| Compound | Symmetry | Method | Remark | net magnetization [μB/atom] |
|---|---|---|---|---|
| rhombohedral CdAlSbTe | #160 | HSE06+D3 | - | 0.00 |
| monoclinic Sr16PdSn7O32 | #10 | r²SCANh | - | 0.00 |
| tetragonal Ta2Co2In | #127 | r2SCAN | - | 0.00 |
| orthorhombic TiTa6Sn | #38 | r2SCAN | - | 0.06 |
| monoclinic Zn15PbSi16As16P16 | #5 | r²SCANh | - | 0.00 |
| orthorhombic Mo2IrCo5 | #38 | PBEsol | - | 0.19 |
| monoclinic Cu2PdF8 | #12 | r²SCAN+rVV10 | - | 0.00 |
| La3Zn2Sn | P-3m1 | r2SCAN | - | 0.00 |
| double perovskite Cs2NaFeCl6 | Fm-3m | PBEsol | in its own antiferromagnetic order | 0.00 |
| rhombohedral Rh2Cu3 | #166 | r²SCAN+rVV10 | - | 0.00 |
| Na2CuAsS4 | I-4 | r²SCAN+rVV10 | - | 0.00 |
| trigonal VWSe3Te | #156 | r²SCAN+D3(BJ) | - | 0.16 |
| MgMn6As4 | P-6m2 | r2SCAN | - | 0.05 |
| MnAl2Ge | Cmcm | PBEsol | - | 0.10 |
| monoclinic LaNiScS3 | #11 | r2SCAN | - | 0.00 |
| tetragonal Mn5B3 | #140 | r2SCAN | - | 1.08 |
| Gd3Pt2Tl3 | P-62m | r2SCAN | - | 0.00 |
| trigonal BiAsS3 | #164 | r²SCAN+rVV10 | - | 0.00 |
| orthorhombic MgBe2Te3 | #36 | r2SCAN | - | 0.00 |
| monoclinic V5Ru6Sb | #12 | r2SCAN | - | 0.00 |
| NiInIO6 | P42nm | r2SCAN | - | 0.00 |
| cubic La12Co6Ge | #204 | r2SCAN | - | 0.03 |
| NaLiCo2Cl6 | C2/c | r²SCAN+U+rVV10 | - | 0.00 |
| monoclinic MgGa2Te4 | #7 | r²SCAN+rVV10 | - | 0.00 |